GaAlSb2 (R3m) by DD-RSH-CAM => theoretical band gap by DD-RSH-CAM 1.16 eV
rhombohedral BiAlO3 (R3c) by DD-RSH-CAM => theoretical band gap by DD-RSH-CAM 4.62 eV
B4C (Cm) by DD-RSH-CAM => theoretical band gap by DD-RSH-CAM 4.02 eV [experiment: B4C (icosahedral, R-3m): band gap 2.0 eV]